When Na₄Al₃Si₃O₁₂Cl in P4̄3n is calculated with DFT (r2SCAN), the avg. on-site spring constant k of Na is 49 N/m, the avg. on-site spring constant k of Al is 490 N/m, the avg. on-site spring constant k of Si is 776 N/m, the avg. on-site spring constant k of O is 348 N/m and the avg. on-site spring constant k of Cl is 36 N/m. We ran DFT (r2SCAN) on Ti6RhSe2 in P-62m and found that its volume-normalised absorption cross-section of a small spherical particle in water over 400–700 nm is 13 μm²/μm³ and its volume-normalised absorption cross-section of a small spherical particle in water over 700–1350 nm is 3.7 μm²/μm³. We ran r²SCAN+rVV10 with HSE06 band edges on Imma Zn2SnO4(100) [spinel (110)] on F-43m TaRuSb(110) and found that its valence band step from TaRuSb to Zn₂SnO₄ is -2.03 eV and its conduction band step from TaRuSb to Zn₂SnO₄ is -0.464 eV. When LiBa₂Cu₃O₆(111) surface in Fmmm (terminated by half a plane of Cu over O) is calculated with DFT (r2SCAN), the Cu magnetic moment (topmost sites, within atomic spheres) is 0.55 μ_B.